Calculated properties

We ran r2SCAN on orthorhombic MoRh₂Pt (Amm2, No. 38) and found that its conventional cell volume is 230.6 Å³ and its number of formula units Z is 4.
We ran r2SCAN on trigonal ordered Cs₀.₅K₀.₅Br (P3̄m1, No. 164) and found that its cell volume (4 atoms) is 168.1 Å³.
We ran r²SCAN+rVV10 on Ge7IrTe16 (I-4) and found that its volume of the unit cell is 1547 Å³ and its number of formula units Z is 2.
When triclinic C₁₂H₈F₃N₃O (P1̄, No. 2) is calculated with r²SCAN+rVV10, the cell volume (54 atoms) is 513.0 Å³ and the volume per atom is 9.500 Å³.
We ran r2SCAN on orthorhombic CrRuB₈ (P2₁2₁2, No. 18) and found that its cell volume is 156.0 Å³, its number of formula units Z is 2 and its volume per atom is 7.800 Å³.
We ran r2SCAN on hexagonal LaCo₃Cu₂ (P6/mmm, No. 191) and found that its unit cell volume (6 atoms) is 89.58 Å³.
When TiCuIn (Cmcm) is calculated with r2SCAN, the unit cell volume is 196.8 Å³, the number of formula units Z is 4 and the volume per atom is 16.40 Å³.
When Sb2SeS2 (P21) is calculated with r²SCAN+rVV10, the cell volume (Z = 2) is 273.5 Å³.
We ran PBEsol on cubic CaSiCl₆ (Fm3̄m, No. 225) and found that its unit cell volume (Z = 4) is 943.4 Å³.
When tetragonal ScAsTe (P4/nmm, No. 129) is calculated with r²SCAN+rVV10, the conventional cell volume is 132.2 Å³ and the number of formula units Z is 2.
When monoclinic CaV₂O₄ (P2₁, No. 4) is calculated with r²SCAN+U, the unit cell volume (Z = 2) is 167.4 Å³ and the volume per atom is 11.96 Å³.
When orthorhombic NiAsP (Pca2₁, No. 29) is calculated with r2SCAN, the volume of the unit cell (Z = 4) is 175.3 Å³.